Compound & Space group & Case & Theory & Remark & Result & measured \\
\hline
CaLaGa$_2$ & P4/mmm & - & r2SCAN & - & E above hull 95 meV/atom; atomization energy per atom 3.47 eV/atom; D(E$_F$) 0.60 per eV per atom; γ$_{band}$ 5.64 mJ/(mol K²); calculated density 5.17 g/cm³ & - \\
Ca$_2$Ir$_3$Zn & R-3m & - & r2SCAN & - & E above hull 76 meV/atom; atomization energy per atom 5.00 eV/atom; D(E$_F$) 0.65 per eV per atom; γ$_{band}$ 9.18 mJ/(mol K²); calculated density 11.26 g/cm³; formation energy with SOC -0.503 eV/atom & - \\
Ag$_3$Sn with 4/18 of the Ag sublattice occupied by Cu and 1/6 of the Sn sublattice by In & - & - & r2SCAN & - & volume change on formation from the elements -5.84 %; formation energy (E$_{form}$) 0.0194 eV/atom; energy above the convex hull of competing phases 0.047 eV/atom & - \\
face-centered cubic gold (Au) & - & - & PBEsol & - & average linear thermal expansion coefficient at 300 K 14.44 ppm/K; Grüneisen coefficient at a temperature of 300 K 3.155; isobaric heat capacity at 300 K 25.70 J/(mol K); entropy at 298.15 K 47.79 J/(mol K) & linear thermal expansion coefficient = 14.2 10⁻⁶/K (fcc, 293 K), Grüneisen parameter = 3.03 (fcc, 298 K, from expansion, compressibility and heat capacity), heat capacity = 25.4 J/(mol K) (bulk), standard entropy = 47.4 J/(mol K) (fcc, 298.15 K) \\
glassy (SiO$_2$)$_{0.761}$(P$_2$O$_5$)$_{0.087}$(MgO)$_{0.152}$ & - & - & r2SCAN+rVV10 & a learned potential made the glass & S$_{vib}$(300 K) 1.74 k_B per atom; ZPVE 102 meV/atom & - \\
InTe$_3$ & Cmcm & - & r2SCAN+rVV10 & - & E above hull 79 meV/atom; atomization energy per atom 2.73 eV/atom; D(E$_F$) 0.35 per eV per atom; γ$_{band}$ 3.28 mJ/(mol K²); calculated density 6.73 g/cm³; formation energy with SOC -0.191 eV/atom & - \\
ScFe$_5$ & P6/mmm & applied [1-100]–[11-20] shear of +1.5% & PBEsol+DMFT & - & electronic specific heat coefficient 180.60 mJ/(mol K²) & - \\
YScAg$_4$ & C2/m & - & r2SCAN & - & E above hull 9 meV/atom; atomization energy per atom 3.57 eV/atom; D(E$_F$) 0.39 per eV per atom; γ$_{band}$ 5.46 mJ/(mol K²); calculated density 7.86 g/cm³ & - \\
PtAg$_4$ & R-3m & - & r2SCAN & - & E above hull 7 meV/atom; atomization energy per atom 3.46 eV/atom; D(E$_F$) 0.31 per eV per atom; γ$_{band}$ 3.65 mJ/(mol K²); calculated density 12.49 g/cm³; formation energy with SOC -0.024 eV/atom & - \\
Ba$_2$Mn$_2$As$_2$N & C2/m & - & PBEsol+DMFT & - & electronic specific heat coefficient 28.756 mJ/(mol K²) & - \\
V$_5$Si$_3$N & P6$_3$/mcm & - & r2SCAN, harmonic & - & ratio of upper to lower edge energy of the lowest-energy phonon gap with the r2SCAN meta-GGA (taken as 1 if gapless) 1.06; r2SCAN zero-point vibrational energy 59.1 meV/atom; r²SCAN-calculated S$_{vib}$ at 298 K 169.2 J/(mol K) & - \\
CuAl$_4$ & I4/m & - & r2SCAN & - & E above hull 107 meV/atom; atomization energy per atom 3.67 eV/atom; D(E$_F$) 0.33 per eV per atom; γ$_{band}$ 3.90 mJ/(mol K²); calculated density 3.80 g/cm³ & - \\
In6Ga5Sn & C2/m & - & r2SCAN & - & atomization energy per atom 2.58 eV/atom; D(E$_F$) 0.42 per eV per atom; γ$_{band}$ 11.8 mJ/(mol K²); calculated density 6.81 g/cm³; formation energy with SOC 0.075 eV/atom & - \\
TaNbMn & I4mm & - & r2SCAN & - & E above hull 83 meV/atom; atomization energy per atom 5.88 eV/atom; D(E$_F$) 0.39 per eV per atom; γ$_{band}$ 2.73 mJ/(mol K²); calculated density 11.71 g/cm³; formation energy with SOC -0.011 eV/atom & - \\
AgCrSnSe$_4$ & Imma & - & r2SCAN & - & 50 K vibrational entropy 34.3 J/(mol K); 100 K vibrational entropy 97.3 J/(mol K); 200 K vibrational entropy 195.3 J/(mol K); 298 K vibrational entropy 259.7 J/(mol K); 600 K vibrational entropy 378.7 J/(mol K); 1000 K vibrational entropy 467.6 J/(mol K) & - \\
BaAuSn$_2$ & C2/c & - & r2SCAN & - & E above hull 49 meV/atom; atomization energy per atom 3.62 eV/atom; D(E$_F$) 0.36 per eV per atom; γ$_{band}$ 3.36 mJ/(mol K²); calculated density 8.07 g/cm³; formation energy with SOC -0.632 eV/atom & - \\
Nb$_2$AlC MAX phase & P6$_3$/mmc & uniaxial [11-20] strain of +1.2% & PBEsol+DMFT & - & electronic specific heat coefficient 4.504 mJ/(mol K²) & unstrained Nb2AlC (MAX phase, P63/mmc): Sommerfeld coefficient = 6 mJ/(mol K²) (low-temperature heat capacity) \\
CrNi$_3$Pt$_{12}$ & P4/mmm & - & r2SCAN & - & E above hull 9 meV/atom; atomization energy per atom 5.50 eV/atom; D(E$_F$) 1.29 per eV per atom; γ$_{band}$ 48.6 mJ/(mol K²); calculated density 18.5 g/cm³; formation energy with SOC -0.144 eV/atom & - \\
Tl$_3$Cu$_2$Cl$_4$F$_2$ & I4/mmm & - & r2SCAN & - & E above hull 92 meV/atom; atomization energy per atom 3.08 eV/atom; D(E$_F$) 0.10 per eV per atom; γ$_{band}$ 2.8 mJ/(mol K²); calculated density 5.88 g/cm³; formation energy with SOC -1.123 eV/atom & - \\
MgCdO$_2$ & I-42d & - & PBEsol & - & frequency of the lowest Γ-point optical mode (negative values denote imaginary frequencies) 96.31 cm⁻¹; average linear thermal expansion coefficient at 300 K 3.359 ppm/K; Grüneisen coefficient at a temperature of 300 K 0.479; isobaric heat capacity at 300 K 79.36 J/(mol K); entropy at 298.15 K 89.04 J/(mol K) & - \\
Hf$_3$CoGa$_3$Ge$_2$ & P-62m & - & r2SCAN & - & E above hull 91 meV/atom; atomization energy per atom 4.91 eV/atom; D(E$_F$) 0.39 per eV per atom; γ$_{band}$ 8.37 mJ/(mol K²); calculated density 10.61 g/cm³; formation energy with SOC -0.462 eV/atom & - \\
Zn₂PdMgLa & Imm2, no. 44 & - & r2SCAN & - & E above hull 39 meV/atom; atomization energy per atom 3.03 eV/atom; D(E$_F$) 0.60 per eV per atom; γ$_{band}$ 7.00 mJ/(mol K²); calculated density 6.46 g/cm³ & - \\
Ti$_4$Rh$_5$Cu & P4/mmm & - & r2SCAN & - & E above hull 32 meV/atom; atomization energy per atom 5.72 eV/atom; D(E$_F$) 0.69 per eV per atom; γ$_{band}$ 16.2 mJ/(mol K²); calculated density 8.92 g/cm³ & - \\
Li$_2$Ti$_3$TaO$_8$ & P4$_3$32 & - & PBEsol+DMFT & - & electronic specific heat coefficient 32.37 mJ/(mol K²) & - \\